Task: estimate the r²SCAN+rVV10 result for C10H10F2N2O4 [P21].
Answer: formation energy relative to the convex hull 303 meV atom⁻¹, cohesion energy 4.85 eV per atom and volumetric mass density 1.74 g/cm3